crystal & symmetry & system & theory & remark & result \\
\hline
Ni2VGa & Fm-3m & - & DFT-PBE & - & heat of formation -0.28 eV atom⁻¹ \\
Nb5Al & Cmmm, #65 & - & WC & - & mean density of states in a window of roughly ±0.2 eV centred on E_F 0.914 states/eV per atom \\
Zr3Ga5 & Pmmm, #47 & - & BLYP & - & volume per atom 19.4 Å³/atom \\
MnFeAlB2 & Amm2, #38 & - & DFT (r2SCAN) & - & largest sphere-integrated spin magnetic moment 1.78 μ_B \\
W3MoS2Se6 & P3m1, #156 & (0001) plane strained biaxially by -0.75% & r2SCAN+D3(BJ) & - & lowest zone-center optical phonon frequency (negative if imaginary) 16.80 cm-1 \\
Ti2CuPdAl2 & C2/m & on the lattice of Zr2CuPdAl2 & hybrid DFT (HSE06) & - & mean density of states in a window of roughly ±0.2 eV centred on E_F 0.439 states/eV per atom; spin polarization near E_F 0.39 %; highest spin moment of any atom 1.397 μ_B \\
CaZn2N2 & P-3m1, #164 & - & an optimally tuned hybrid (PBE-based, with a spin-orbit correction) & - & computed difference between the minimum direct gap and the fundamental gap with the optimally tuned hybrid functional 0.00 eV \\
Zn2PdO3 & Immm & carriers: electrons & hybrid DFT (HSE06) & - & smallest principal electron effective mass (HSE06) 0.18 mₑ; maximum eigenvalue of the electron effective mass tensor at the HSE06 level 3.67 mₑ; assured electron density-of-states effective mass (HSE06) 0.84 mₑ; HSE06 conduction-band complexity factor 2.6; assured electron complexity factor (HSE06) 2.6; minimum vertical separation between the two lowest conduction bands near the CBM (HSE06, up to 5 eV) 3.16 eV \\
Ba3ScNp2O9 & Cm, #8 & - & r2SCAN shifted to the HSE06 gap & - & refractive index at 589 nm in a direction 14° from the a axis 2.07; RI at 589 nm (along b) 2.08; refractive index at 589 nm at 15° to the c axis 2.10 \\
TlTbSe2 & R-3m, #166 & - & r2SCAN+rVV10 & - & average atomic basin volume of thallium from Bader analysis 30.4 Å³; average atomic basin volume of terbium from Bader analysis 17.0 Å³; average atomic basin volume of selenium from Bader analysis 33.6 Å³ \\
K2InPuO6 & Fm-3m & - & DFT (r2SCAN) & - & energy above the hull (EAH) 2 meV/atom; cohesive energy of the solid 4.63 eV atom⁻¹; density 6.15 g cm⁻³; formation energy E_f calculated with spin–orbit coupling (SOC) -2.256 eV atom⁻¹ \\
CuGa0.5Rh0.5O2 & R-3m & random alloy & DFT (r2SCAN) & - & mixing energy per atom (ΔE_mix) -9.9 meV/atom; enthalpic interaction parameter -0.159 eV per shared site; density 6.68 g cm⁻³; deviation from Vegard's law, (V − V_Vegard)/V_Vegard 0.1 % \\
TlCaI3 & Cmcm, #63 & - & r2SCAN+rVV10 shifted to the HSE06 gap & - & direct optical absorption onset E_onset at 1 μm⁻¹ 4.37 eV; computed excess of the optical onset over the energy gap 0.29 eV; direct optical absorption onset E_onset at 10 μm⁻¹ 4.74 eV; α_dir(589 nm) 0.00 per μm; η_max of an ideal 0.5 μm thick solar cell (direct transitions only) 0.0 % \\
LiCaPb & P-6m2, #187 & - & DFT (r2SCAN) & - & shear modulus 26.7 GPa; tensile modulus 62.9 GPa; Poisson's coefficient ν 0.18; density 5.45 g cm⁻³; bulk modulus (K) 32.2 GPa; universal anisotropy index A^U 0.05 \\
InP with an a-Ho2O3 overlayer & - & - & r2SCAN with hybrid band edges & a learned potential made the glass; this method failed its lab check; 4f levels left out & electron barrier height 1.942 eV; hole barrier height 1.973 eV \\
C14H14Cl4O & P-1 & - & r2SCAN+rVV10 & - & energy spacing of the two uppermost valence bands 0.12 eV \\
scandium(III) selenite (Sc2(SeO3)3) & P63/m, #176 & N_O center, Wyck. 6h, x/a = 0.13, y/b = 0.51, z/c = 0.25 & r2SCAN with HSE06 band edges & - & number of singly occupied orbitals in the +1 charge state 0.00; number of singly occupied orbitals in the 0 charge state 1; number of singly occupied orbitals in the -1 charge state 0.00 \\
La6Os2PtBr3 & C2/m, #12 & - & r2SCAN+rVV10 & - & ε_2 at 0.5 eV excluding the intraband (Drude) term 22; ε_2 at 0.75 eV excluding the intraband (Drude) term 21; ε_2 at 1 eV excluding the intraband (Drude) term 11; ε_2 at 1.25 eV excluding the intraband (Drude) term 5.2; ε_2 at 1.5 eV excluding the intraband (Drude) term 6.4; ε_2 at 2 eV excluding the intraband (Drude) term 9.3 \\
Zr2NbVC2N2 & P2/m, #10 & (2,2) superlattice & DFT (r2SCAN) & - & volume per atom 11.2 Å³/atom \\
Sc4Pt2In5 & P2/m, #10 & - & DFT (r2SCAN) & - & magnetic moment per atom 0.00 μ_B/atom \\
Rb2LiInF6 & Fm-3m, #225 & Sr_Rb center, 1 out of 8 & DFT (r2SCAN) & doubtful & net magnetic moment of the simulation cell (spin only) 0.407 μ_B \\
Sr3Pt4Si2 (010) & C2/m, #12 & Sr3Pt4Si2 termination above Sr3Pt4Si2 & DFT (r2SCAN) & - & E_vac − E_F 3.37 eV \\
Rb6TeSe5 & P31m, #157 & - & mBJ & - & onset energy of strong light absorption (abs. coeff. 10/μm) 3.596 eV; reflectance (589 nm) 9.434 %; optical constant n at 589 nm 1.887; Im(ñ) at 589 nm 0.004; optical constant n at 193 nm 2.379; Im(ñ) at 193 nm 0.648 \\
CaFeOSe & Cmc21, #36 & 300 K & DFT (r2SCAN) & - & median mean free path (MFP) of heat-conducting phonons 30 nm; median group velocity of heat-carrying phonons 2.3 km/s; κ-weighted median phonon relaxation time 12 ps \\